Simulation summary

With DFT (r2SCAN), we obtain for As₂LaZn [P4/nmm, #129] an E_hull of 134 meV/atom, a cohesive energy E_c of 3.70 eV atom⁻¹, a density of states at the Fermi energy of 0.30 per eV per atom, a bare Sommerfeld coefficient of 2.84 mJ/(mol K²) and a theoretical density of 6.60 g/cm^3.
With DFT (r2SCAN), we obtain for Al₅PtY [P4/mmm, #123] an E_hull of 59 meV/atom, a cohesive energy E_c of 4.64 eV atom⁻¹, a density of states at the Fermi energy of 0.30 per eV per atom, a bare Sommerfeld coefficient of 5.04 mJ/(mol K²), a theoretical density of 5.45 g/cm^3 and a formation energy E_f calculated with spin–orbit coupling (SOC) of -0.670 eV atom⁻¹.
With DFT (r2SCAN), we obtain for Ba4SrAl6 [P-6m2] an E_hull of 19 meV/atom, a cohesive energy E_c of 3.13 eV atom⁻¹, a density of states at the Fermi energy of 0.77 per eV per atom, a bare Sommerfeld coefficient of 19.9 mJ/(mol K²) and a theoretical density of 3.78 g/cm^3.
Calculations on ScAuGe [P63mc] with DFT (r2SCAN) yield an E_hull of 0.0 meV/atom, a cohesive energy E_c of 4.56 eV atom⁻¹, a density of states at the Fermi energy of 0.14 per eV per atom, a bare Sommerfeld coefficient of 0.99 mJ/(mol K²), a theoretical density of 9.33 g/cm^3 and a formation energy E_f calculated with spin–orbit coupling (SOC) of -0.812 eV atom⁻¹.